{"compound": "NaSe", "space_group": "R3m", "method": "PBEsol on HSE06 bands + spin-orbit coupling", "directionally averaged electron mobility at room temperature [cm²/Vs]": 76.03, "300 K electron mobility parallel to the basal plane [cm²/Vs]": 61.74, "electron mobility along the c axis at room temperature [cm²/Vs]": 104.6}
{"compound": "InGaN2", "space_group": "P-4m2", "method": "PBEsol on HSE06 bands + spin-orbit coupling", "directionally averaged electron mobility at room temperature [cm²/Vs]": 3213, "300 K electron mobility parallel to the basal plane [cm²/Vs]": 3324, "electron mobility along the c axis at room temperature [cm²/Vs]": 2989, "average electron mobility in the strained plane at room temperature [cm²/Vs]": 3157, "out-of-plane component of the electron mobility μ_n under in-plane strain (300 K) [cm²/Vs]": 3324, "hole mobility at room temperature averaged over x, y and z [cm²/Vs]": 125.1}